corundum-type In2O3 in R-3c / LDA / conventional cell volume (hexagonal axes, Z = 6) 377.1 Å³
AgAl in P4/mmm / PBEsol / volume of the unit cell 130.8 Å³ / number of atoms in the cell 8 / volume per atom 16.35 Å³
NaTiNBr in R3m / revPBE / conventional cell volume (hexagonal axes) 203.7 Å³ / number of atoms in the cell 12
Sr7Pb3N2 in Pmna / r2SCAN / cell volume V 1426 Å³ / number of atoms in the cell 48
InTiNbN4 in Cmc2_1 / r2SCAN / cell volume V 312.8 Å³ / number of formula units Z 4
rock-salt scandium arsenide in Fm-3m / r2SCAN / unit-cell volume (8 atoms) 164.8 Å³ / volume per atom 20.60 Å³
Ca6SnO8 in Fm-3m / HSE06 / unit cell volume (60 atoms) 864.0 Å³ / volume per atom 14.40 Å³
sodium silanide in Pnma / PBE / unit-cell volume (Z = 4) 254.0 Å³
K3Bi3Se4S2 in P-3m1 / r2SCAN / unit-cell volume 352.9 Å³ / number of formula units Z 1
HfZr2MoO8 in Pmm2 / CHGNet 0.3.0 (machine-learned potential) / conventional cell volume (12 atoms) 137.2 Å³
NiAlGe in F-43m / r2SCAN / volume of the unit cell (12 atoms) 174.6 Å³ / volume per atom 14.55 Å³
Cu4SnGe in Cmcm / r2SCAN / unit-cell volume 345.4 Å³ / number of atoms in the cell 24
Cd3Cu3S5Se in Cm / PET-OMat-S (machine-learned potential) / unit-cell volume (Z = 2) 531.0 Å³ / volume per atom 22.12 Å³
InGaSbAs in I2_12_12_1 / SevenNet-0 (machine-learned potential) / conventional cell volume (16 atoms) 476.5 Å³ / volume per atom 29.78 Å³
elpasolite Cs2NaLaCl6 in Fm-3m / HSE06 / unit-cell volume 1367 Å³ / number of atoms in the cell 40
CsPbVO4 in P21/m / r2SCAN / volume of the unit cell 293.0 Å³ / number of atoms in the cell 14
Sc4AgNi2Li in R-3m / r²SCAN+rVV10 / volume of the conventional unit cell (hexagonal axes, 24 atoms) 414.9 Å³
Li2MgH4 in Pbam / r2SCAN / unit-cell volume 131.5 Å³ / number of formula units Z 2
Sr2Au3In4 in P-62m / r2SCAN / cell volume V 906.1 Å³ / number of atoms in the cell 36 / volume per atom 25.17 Å³
BAlP2 in P3m1 / RPBE / unit cell volume (4 atoms) 65.99 Å³
CrVO4-type titanium(III) phosphate in Cmcm / r²SCAN+U / cell volume V (Z = 4) 270.7 Å³
CaIn2GaAl in I-4m2 / PBEsol+D3(BJ) / cell volume V (Z = 2) 228.6 Å³
scandium polonide in P6_3/mmc / r2SCAN / cell volume 112.4 Å³ / number of formula units Z 2
Ta4PtZn2 in Cmmm / r2SCAN / cell volume V 226.4 Å³ / number of formula units Z 2
zinc-blende mercury selenide / SCAN / unit-cell volume (8 atoms) 232.6 Å³
sulfur dioxide in Fdd2 / PBEsol / volume of the conventional unit cell 493.5 Å³ / number of formula units Z 8 / volume per atom 20.56 Å³
germanium selenide in P3m1 / LDA / volume of the conventional unit cell 47.08 Å³ / number of formula units Z 1
Ag3Au3H4F2 in Cm / PBEsol / volume of the unit cell 318.4 Å³ / number of atoms in the cell 24
SrNiF4 in Cmcm / MACE-MPA-0 (machine-learned potential) / cell volume (24 atoms) 347.6 Å³
Hf2GeN4 in Pnma / r2SCAN / unit-cell volume 306.6 Å³ / number of formula units Z 4
Hf3Pd2Si3 in Cmcm / SevenNet-0 (machine-learned potential) / conventional cell volume 536.4 Å³ / number of formula units Z 4
In3NAsSb in P3m1 / r2SCAN / unit-cell volume 309.3 Å³ / number of formula units Z 2 / volume per atom 25.78 Å³